- KNa3WO5 (P-1): r2SCAN volume of the unit cell 260.6 Å³, number of atoms in the cell 20, volume per atom 13.03 Å³
- TiWN3 (R3m): r2SCAN volume of the unit cell (hexagonal axes) 1782 Å³, number of atoms in the cell 180, volume per atom 9.900 Å³
- kagome-staircase Ni3V2O8: r²SCAN+D3 volume of the unit cell 542.4 Å³, number of atoms in the cell 52
- Bi2Si2O7 (C2/m): HSE06 volume of the unit cell 306.5 Å³, number of atoms in the cell 22, volume per atom 13.93 Å³
- NaScZr2B5 (P-3m1): r2SCAN volume of the unit cell 237.2 Å³, number of atoms in the cell 18
- CuIn3P2Te2 (Cmm2): r2SCAN volume of the unit cell (16 atoms) 447.0 Å³
- Zr2N (P-3m1): r2SCAN volume of the unit cell (Z = 1) 49.25 Å³
- VCr2Mn3 (P4/mmm): PBEsol volume of the unit cell (6 atoms) 65.79 Å³, volume per atom 10.96 Å³